First-principles data

r2SCAN+rVV10 with HSE06 band edges run on molybdenite (moly disulfide) (P6₃/mmc, #194), Arᵢ, at the chemical potential limit most favorable to the defect finished: formation energy (EF = Eg/2) = 3.88 eV
r2SCAN+rVV10 with HSE06 band edges run on HgCdTeSe (R3m), Cd vacancy, in the growth that favours it most finished: formation energy (EF = Eg/2) = 1.05 eV
r2SCAN with HSE06 band edges run on wolframite indium orthotantalate, V_In, at the chemical potential limit most favorable to the defect (remark: further charges may be stable) finished: formation energy (EF = Eg/2) = 2.83 eV
r2SCAN with HSE06 band edges run on BiPO4 (P21/m), Zr on Bi's site, in the growth that favours it most finished: formation energy (EF = Eg/2) = 0.71 eV
r2SCAN+rVV10 with HSE06 band edges run on Ga₂TeS₂ (I4₁md, #109), F_Te, at the chemical potential limit most favorable to the defect finished: formation energy (EF = Eg/2) = 1.99 eV
r2SCAN with HSE06 band edges run on BaBi₂O₆ (P3̄1m, #162), Hᵢ, reservoirs: phases into which the host would decompose (remark: further charges may be stable) finished: formation energy (EF = Eg/2) = -0.42 eV
r2SCAN with HSE06 band edges run on Cu₂MgSiSeS₃ (Cm, #8), Li_Mg, at the chemical potential limit most favorable to the defect finished: formation energy (EF = Eg/2) = -0.41 eV
r2SCAN with HSE06 band edges run on dibarium titanate (Ba₂TiO₄) (P2₁/c, #14), C_O, at (0.14, 0.68, 0.64), Wyckoff 4e, for the growth condition that minimizes the defect's E_f (remark: further charges may be stable) finished: formation energy (EF = Eg/2) = 3.52 eV
r2SCAN with HSE06 band edges run on ZnRh₂Se₄ (Fd3̄m, #227), Zn_Rh, at the chemical potential limit most favorable to the defect (remark: further charges may be stable) finished: formation energy (EF = Eg/2) = 0.94 eV
r2SCAN with HSE06 band edges run on cubic La2O3 (Ia-3), Pr on La's site, site 24d at 0.28 0 0.25, in the growth that favours it most (remark: further charges may be stable) finished: formation energy (EF = Eg/2) = -0.01 eV
r2SCAN with HSE06 band edges run on ordered CuBSe₀.₅S₁.₅ (C2, #5), F_S, 4c site (0.25, 0.77, 0.31), most favorable growth conditions for this defect (remark: further charges may be stable) finished: formation energy (EF = Eg/2) = 2.21 eV
r2SCAN with HSE06 band edges run on tribarium silicate (Ba₃SiO₅) (I4/mcm, #140), Oᵢ, at the chemical potential limit most favorable to the defect (remark: further charges may be stable) finished: formation energy (EF = Eg/2) = 1.22 eV
r2SCAN with HSE06 band edges run on BaLa₂O₄ (Pnma, #62), V_O, 4c site (0.49, 0.25, 0.28), most favorable growth conditions for this defect (remark: further charges may be stable) finished: formation energy (EF = Eg/2) = -1.60 eV
r2SCAN with HSE06 band edges run on BaZnAsF (P4/nmm, #129), Ba_Zn, at the chemical potential limit most favorable to the defect finished: formation energy (EF = Eg/2) = 3.35 eV
r2SCAN+rVV10 with HSE06 band edges run on ordered Mg₀.₄Cd₀.₂Zn₀.₄Te (I4̄m2, #119), Li_Zn, at the chemical potential limit most favorable to the defect finished: formation energy (EF = Eg/2) = -0.03 eV
r2SCAN+rVV10 with HSE06 band edges run on ordered Mg₀.₇₅Hg₀.₂₅Se (Pmn2₁, #31), V_Se, Wyckoff position 2a at (0, 0.18, 0.37), chemical potentials most favourable to the defect (remark: further charges may be stable) finished: formation energy (EF = Eg/2) = 2.25 eV
r2SCAN with HSE06 band edges run on BaGa₄O₇ (Pmn2₁, #31), Mg_Ga, 4b (0.25 0.19 0.48), allowed μi giving the lowest defect E_form finished: formation energy (EF = Eg/2) = 1.34 eV
r2SCAN with HSE06 band edges run on PtSnSe (Pca2₁, #29), Hᵢ, at the chemical potential limit most favorable to the defect finished: formation energy (EF = Eg/2) = 1.36 eV
r2SCAN with HSE06 band edges run on CuPt₂S₄ (P2/m, #10), P_S, Wyckoff 4o, x = 0.28, y = 0.27, z = 0.23, most favourable growth conditions for forming this defect finished: formation energy (EF = Eg/2) = 1.31 eV
r2SCAN+rVV10 with HSE06 band edges run on PtO₂N₂ (R3̄m, #166), V_O, reservoirs: phases into which the host would decompose finished: formation energy (EF = Eg/2) = 1.46 eV
r2SCAN+rVV10 with HSE06 band edges run on ordered Cd₀.₂Zn₀.₈Te₀.₈Se₀.₂ (Imm2, #44), V_Se, at the chemical potential limit most favorable to the defect finished: formation energy (EF = Eg/2) = 1.45 eV
r2SCAN with HSE06 band edges run on GaAlO₃ (Pna2₁, #33), Cr_Ga, Wyckoff position 4a at (0.18, 0.15, 0), chemical potentials most favourable to the defect finished: formation energy (EF = Eg/2) = 1.46 eV
r2SCAN with HSE06 band edges run on disilver carbonate (Ag₂CO₃) (P2₁/m, #11), Na_Ag, reservoirs: phases into which the host would decompose finished: formation energy (EF = Eg/2) = 0.34 eV
r2SCAN with HSE06 band edges run on open-framework elemental silicon (Si24), Cuᵢ, at the chemical potential limit most favorable to the defect finished: formation energy (EF = Eg/2) = 1.10 eV
r2SCAN with HSE06 band edges run on KSnO(PO₄) (Pna2₁, #33), Ba_K, Wyckoff position 4a at (0.13, 0.78, 0.26), chemical potentials most favourable to the defect (remark: further charges may be stable) finished: formation energy (EF = Eg/2) = -0.20 eV
r2SCAN with HSE06 band edges run on ZnInAlO4 (Cmcm), N on O's site, site 8g at 0.24 0.51 0.25, in the growth that favours it most finished: formation energy (EF = Eg/2) = 2.91 eV
r2SCAN+rVV10 with HSE06 band edges run on cadmium(II) selenide (CdSe) (P6₃mc, #186), Cd_Se, 2b site (1/3, 2/3, 0.44), under the growth conditions most favorable for the defect (remark: further charges may be stable) finished: formation energy (EF = Eg/2) = 1.33 eV
r2SCAN with HSE06 band edges run on perovskite lanthanum scandium oxide, N_O, Wyckoff position 8d at (0.2, 0.55, 0.7), chemical potential limit that minimizes the defect formation energy finished: formation energy (EF = Eg/2) = 1.24 eV
r2SCAN+rVV10 with HSE06 band edges run on ordered In₀.₅Al₀.₅Sb (I4̄2d, #122), V_Al, at the chemical potential limit most favorable to the defect (remark: further charges may be stable) finished: formation energy (EF = Eg/2) = 1.90 eV
r2SCAN+rVV10 with HSE06 band edges run on KLi2AsSe4 (I-42m), As on Li's site, in the growth that favours it most (remark: further charges may be stable) finished: formation energy (EF = Eg/2) = 1.49 eV
r2SCAN with HSE06 band edges run on KH3Se2O8 (P21/c), F on O's site, site 4e at 0.38 0.22 0.88, in equilibrium with the phases into which the crystal would decompose finished: formation energy (EF = Eg/2) = 0.78 eV
r2SCAN+rVV10 with HSE06 band edges run on 1T-platinum disulphide, P_S, at the chemical potential limit most favorable to the defect finished: formation energy (EF = Eg/2) = 1.20 eV